DFT results

[MACE-MPA-0 (machine-learned potential)] Sr3Sc4O9 (space group R-3): elastic constant C44 = 48.12 GPa, Poisson's ratio (Hill average) = 0.278, longitudinal speed of sound in a polycrystal = 7.101 km/s, transverse speed of sound in a polycrystal = 3.936 km/s, elastic Debye temperature = 540.6 K
[MACE-MPA-0 (machine-learned potential)] CsPS2 (space group R-3m): elastic constant C44 = 24.76 GPa, Poisson's ratio (Hill average) = 0.217, longitudinal speed of sound in a polycrystal = 4.356 km/s, transverse speed of sound in a polycrystal = 2.620 km/s, elastic Debye temperature = 294.7 K
[DFT (LDA)] MnRhCoGa (space group F-43m): elastic constant C44 = 134.6 GPa, largest spin moment on one atom = 2.942 μB, magnetocrystalline anisotropy (positive for an easy axis) = 0.000 meV/atom, magnetocrystalline anisotropy per volume (positive for an easy axis) = 0.000 MJ/m³, orbital moment of the most magnetic element = 0.036 μB, Poisson's ratio (Hill average) = 0.324
[PET-MAD-S 1.6 (machine-learned potential)] Ta2MoAlN2 (space group P4/nmm): elastic constant C44 = 129.0 GPa, Poisson's ratio (Hill average) = 0.284, longitudinal speed of sound in a polycrystal = 5.746 km/s, transverse speed of sound in a polycrystal = 3.154 km/s, elastic Debye temperature = 454.3 K